Computed values

According to r2SCAN, NaRa$_2$IrO$_6$ [Fm$\bar{3}$m, cubic] has a d$_{NN}$(Ir–O) of 1.90 Å, a d$_{NN}$(Na–O) of 2.30 Å and a d$_{NN}$(Ra–O) of 2.98 Å.

According to r2SCAN+U, MnGaO$_3$ [Cmcm, orthorhombic] has a d$_{NN}$(Ga–O) of 1.85 Å and a d$_{NN}$(Mn–O) of 1.96 Å.

At the r2SCAN level, SrNiPuS$_3$ [Cmcm, orthorhombic] shows a d$_{NN}$(Ni–S) of 2.28 Å, a d$_{NN}$(Pu–S) of 2.71 Å and a d$_{NN}$(Sr–S) of 2.98 Å.

At the r2SCAN+U level, Li$_4$MnSiO$_6$ [C2, monoclinic] shows a d$_{NN}$(Si–O) of 1.79 Å, a d$_{NN}$(Mn–O) of 1.89 Å and a d$_{NN}$(Li–O) of 1.98 Å.

At the r2SCAN+rVV10 level, Sr$_2$Ag$_4$BiSb$_3$ [P$\bar{4}$m2, tetragonal] shows a d$_{NN}$(Ag–Sb) of 2.66 Å, a d$_{NN}$(Ag–Bi) of 2.91 Å and a d$_{NN}$(Sr–Sb) of 3.50 Å.

According to r2SCAN, AmPd2Pt3 [P6/mmm] has a closest Pt–Pt contact distance of 2.67 Å, a d$_{NN}$(Pd–Pt) of 2.70 Å and a d$_{NN}$(Am–Pd) of 3.09 Å.

At the r2SCAN+U+rVV10 level, SrFe2I8 [C2/m] shows a d$_{NN}$(Fe–I) of 2.51 Å and a d$_{NN}$(Sr–I) of 3.26 Å.

At the r2SCAN level, SrIr$_2$CuGa$_4$ [R$\bar{3}$m, rhombohedral] shows a d$_{NN}$(Ir–Ga) of 2.53 Å, a d$_{NN}$(Cu–Ga) of 2.56 Å and a d$_{NN}$(Sr–Ga) of 3.20 Å.

At the r2SCAN+rVV10 level, KTlAl$_2$Br$_8$ [R$\bar{3}$, rhombohedral] shows a d$_{NN}$(Al–Br) of 2.29 Å, a d$_{NN}$(K–Br) of 3.30 Å and a d$_{NN}$(Tl–Br) of 3.58 Å.

According to r2SCAN, Yb$_2$PdGe$_6$ [Cmce, orthorhombic] has a closest Ge–Ge contact distance of 2.45 Å, a d$_{NN}$(Pd–Ge) of 2.46 Å and a d$_{NN}$(Yb–Ge) of 3.00 Å.

According to r2SCAN+rVV10, NaSnP [P3m1, trigonal] has a d$_{NN}$(Sn–P) of 2.60 Å and a d$_{NN}$(Na–P) of 2.93 Å.

According to r2SCAN+rVV10, C$_{10}$H$_{18}$Cl$_4$CoN$_2$O$_2$ [P$\bar{1}$, triclinic] has a d$_{NN}$(Co–Cl) of 2.23 Å.